First-principles data

## hexagonal SrCuGe [P-6m2, no. 187]
r2SCAN meta-GGA results
lightness (L*): 85
a* value: -6
b* coordinate in CIELAB colour space: 11
colour coordinate C* (CIELAB): 12

## tetragonal V4MoMn5 [P4/mmm, no. 123]
r2SCAN meta-GGA results
lightness (L*): 75
a* value: 2
b* coordinate in CIELAB colour space: -1
colour coordinate C* (CIELAB): 2

## orthorhombic NbNi2Zn2 [Cmmm, no. 65]
r2SCAN meta-GGA results
lightness (L*): 82
a* value: 5
b* coordinate in CIELAB colour space: 7
colour coordinate C* (CIELAB): 9

## AgPtSe4 [Imma]
r2SCAN+rVV10 results
lightness (L*): 73
a* value: -3
b* coordinate in CIELAB colour space: 4
colour coordinate C* (CIELAB): 5

## orthorhombic Mg3AgGa4 [Immm, no. 71]
r2SCAN meta-GGA results
lightness (L*): 90
a* value: 2
b* coordinate in CIELAB colour space: -1
colour coordinate C* (CIELAB): 2

## rhombohedral SrRuGa2 [R-3m, no. 166]
r2SCAN meta-GGA results
lightness (L*): 82
a* value: -1
b* coordinate in CIELAB colour space: 5
colour coordinate C* (CIELAB): 5

## orthorhombic HfRhIn [Cmcm, no. 63]
r2SCAN meta-GGA results
lightness (L*): 77
a* value: 0.00
b* coordinate in CIELAB colour space: 6
colour coordinate C* (CIELAB): 6

## tetragonal BaY4Zn5 [P4/mmm, no. 123]
r2SCAN meta-GGA results
lightness (L*): 77
a* value: 0.00
b* coordinate in CIELAB colour space: 1
colour coordinate C* (CIELAB): 1

## tetragonal Sr2Pt3AgSb4 [P-4m2, no. 115]
r2SCAN meta-GGA results
lightness (L*): 68
a* value: 10
b* coordinate in CIELAB colour space: 1
colour coordinate C* (CIELAB): 10

## C15 Au2Pb
r2SCAN meta-GGA results
lightness (L*): 81
a* value: -1
b* coordinate in CIELAB colour space: -2
colour coordinate C* (CIELAB): 3

## tetragonal GdNi2B2C [I4/mmm, no. 139]
r2SCAN meta-GGA results
lightness (L*): 76
a* value: 0.00
b* coordinate in CIELAB colour space: 1
colour coordinate C* (CIELAB): 1

## monoclinic La2RhAuGa [P21/m, no. 11]
r2SCAN meta-GGA results
lightness (L*): 76
a* value: 0.00
b* coordinate in CIELAB colour space: 2
colour coordinate C* (CIELAB): 2

## monoclinic Ba3Cu2P4 [C2/m, no. 12]
r2SCAN meta-GGA results
lightness (L*): 65
a* value: 0.00
b* coordinate in CIELAB colour space: -2
colour coordinate C* (CIELAB): 2

## orthorhombic Y2RuIrZn [Imm2, no. 44]
r2SCAN meta-GGA results
lightness (L*): 75
a* value: 4
b* coordinate in CIELAB colour space: 1
colour coordinate C* (CIELAB): 4

## tetragonal Cr2MnSnN [P4/mmm, no. 123]
r2SCAN meta-GGA results
lightness (L*): 75
a* value: 2
b* coordinate in CIELAB colour space: 5
colour coordinate C* (CIELAB): 5

## cubic TiCo4Pt [F-43m, no. 216]
r2SCAN meta-GGA results
lightness (L*): 81
a* value: 0.00
b* coordinate in CIELAB colour space: 4
colour coordinate C* (CIELAB): 4